DFT results

Ba2ZrTiO6 [P4/mmm], 2 + 2 superlattice; PBE+U; effective mass of electrons 0.73 m₀
hexagonal ScAuC (scandium gold carbide) [P63mc, No. 186]; r2SCAN (remark: doubtful); effective mass of electrons 0.33 m₀
InPb2NbO6 [P4/mmm]; PBEsol (remark: doubtful); effective mass of electrons 0.44 m₀
rock-salt CaSe [Fm-3m], +0.75% uniaxial strain along [001]; PBE (remark: doubtful); effective mass of electrons 0.40 m₀
c-boron nitride, -1% (001) biaxial strain; PBEsol; effective mass of electrons 0.38 m₀
MnO2 [P42nm], -0.5% uniaxial strain along [110]; PBE; effective mass of electrons 1.36 m₀
orthorhombic SnGeSSe [Pmc21, No. 26]; rev-vdW-DF2; effective mass of electrons 0.29 m₀
rhombohedral SnHfO3 (tin hafnium oxide) [R-3, No. 148], ε_biax = -4.5% in the (0001) plane, all other strains zero; optB88-vdW; effective mass of electrons 0.95 m₀
wurtzite aluminum nitride, +2% (0001) biaxial strain; PBEsol; effective mass of electrons 0.29 m₀
ScAlN2 [C2/m]; LDA; effective mass of electrons 0.52 m₀
orthorhombic tantala (Ta2O5) [Pmmn, No. 59], -2.25% [010] uniaxial strain; PBE; effective mass of electrons 0.51 m₀
monoclinic Y2GeSiO7 [Cm, No. 8]; r2SCAN; effective mass of electrons 0.49 m₀
α-quartz silicon dioxide; PW91; effective mass of electrons 0.76 m₀ [expt.: SiO2 (amorphous): electron mass = 0.5 m_e (film, tunnelling effective mass, thermally grown thin oxide, Fowler-Nordheim tunnelling)]
monoclinic Cs3Ag2Ge2Cl9 [Cm, No. 8]; r2SCAN; effective mass of electrons 0.50 m₀
tetragonal InGaAl2N4 (indium gallium aluminum nitride) [P-42m, No. 111]; PBEsol; effective mass of electrons 0.21 m₀
trigonal HfSiC2 [P3m1, No. 156], -0.8% [1-100] uniaxial strain; PBE; effective mass of electrons 0.37 m₀
orthorhombic Al2In2P2AsSb [Pmm2, No. 25]; BLYP (remark: doubtful: the gap is so narrow that the bands may be inverted); effective mass of electrons 0.04 m₀
rhombohedral BeZnSe2 (beryllium zinc selenide) [R3m, No. 160], +1% (0001) biaxial strain; r2SCAN; effective mass of electrons 0.18 m₀
cubic BAs [F-43m], +1.6% biaxial strain in the (111) plane, other dimensions held; GFN1-xTB (tight binding); effective mass of electrons 0.36 m₀
delafossite CuAlO2 [R-3m]; PBEsol; effective mass of electrons 0.69 m₀
rhombohedral La2CrAlO6 (lanthanum chromium aluminum oxide) [R-3, No. 148]; PBEsol; effective mass of electrons 1.74 m₀
ilmenite-type calcium metaplumbate; r2SCAN; effective mass of electrons 0.40 m₀
cubic Na3SbSe4 [I-43m]; r2SCAN+rVV10; effective mass of electrons 0.59 m₀
orthorhombic tin(II) sulfide (SnS) [Ama2, No. 40]; r2SCAN; effective mass of electrons 0.21 m₀ [expt.: SnS (Pnma): electron mass = 0.45 m_e (density-of-states, approximate)]